First-principles data

* Ir₆FeTi₅ in Immm: r2SCAN magnetic moment per formula unit 2.01 μB
* RhCoZrMg in P4mm: r2SCAN magnetic moment per formula unit 0.00 μB
* HfTeSe in P3m1: optB86b-vdW magnetic moment per formula unit 0.00 μB
* nevskite (BiSe) in P-3m1: LDA magnetic moment per formula unit 0.00 μB
* HgMn₂MgTe₄ in Pm: r2SCAN (remark: not the ground state) magnetic moment per formula unit 10.0 μB
* Ir₄Ca₃Si₄ in I4̄3m: r2SCAN magnetic moment per formula unit 0.00 μB
* anti-Th3P4-type Y₄Sb₃: r²SCAN+rVV10 magnetic moment per formula unit 2.60 μB
* cubic ReK₂Br₆: TASK (remark: not the ground state) magnetic moment per formula unit 3.00 μB
* Ga₄Sr in I4/mmm: r2SCAN magnetic moment per formula unit 0.00 μB
* Pt₅Mn in Cmmm: AM05 magnetic moment per formula unit 4.48 μB
* Ac₃Sb₂N in Pnma: r2SCAN magnetic moment per formula unit 0.00 μB
* PtCo₂FeN in P4/mmm: PBEsol magnetic moment per formula unit 5.91 μB
* Zn2TiON2 in Cmc21: r2SCAN magnetic moment per formula unit 0.00 μB
* Ge₆XeO₁₂ in I4̄3m: r2SCAN magnetic moment per formula unit 0.00 μB
* SnVSe₄ in P3m1: PBE (remark: another spin order may be lower) magnetic moment per formula unit 1.12 μB
* Sn₃Cs₂I₈ in C2/m: HSE06 magnetic moment per formula unit 0.00 μB
* GaZn₂Eu₃ in P4/mmm: PBEsol (remark: another spin order may be lower) magnetic moment per formula unit 20.97 μB
* Sn₃Mg₄Rb in P4/mmm: r2SCAN magnetic moment per formula unit 0.00 μB
* Cu₂NiCo₂ in Immm: LDA (remark: another spin order may be lower) magnetic moment per formula unit 3.28 μB
* IrCoNa₂S₄ in R3̄m: r²SCAN+rVV10 magnetic moment per formula unit 0.00 μB
* Ni₆BaK₂Cs₃O₁₂ in P1̄: r²SCAN+U magnetic moment per formula unit 0.00 μB
* CoPbOSe in Cmcm: WC (remark: another spin order may be lower) magnetic moment per formula unit 2.94 μB
* IrNiLu₂O₆ double perovskite: r²SCAN+U magnetic moment per formula unit 1.0 μB
* Co₂W in Immm: OFR2 (remark: another spin order may be lower) magnetic moment per formula unit 1.29 μB
* Fe₁₁Y₂Si₆ in R3̄m: r2SCAN magnetic moment per formula unit 0.00 μB
* HgMg₃Te₄ in P4̄3m: r²SCAN+rVV10 magnetic moment per formula unit 0.00 μB
* AgTiI5 in I-4: r²SCAN+rVV10 magnetic moment per formula unit 0.00 μB
* AuCo₃Ca₂ in R3̄m: HISS (remark: another spin order may be lower) magnetic moment per formula unit 4.94 μB
* Mo₃O₆H in P2₁/c: r2SCAN magnetic moment per formula unit 0.00 μB
* AlMgGeN₃ in P2₁: HSEsol magnetic moment per formula unit 0.00 μB
* Ga₆SbIO₁₄F₂ in Imm2: optB86b-vdW magnetic moment per formula unit 0.00 μB
* Al₃BC₃ in P6₃/mmc: r2SCAN magnetic moment per formula unit 0.00 μB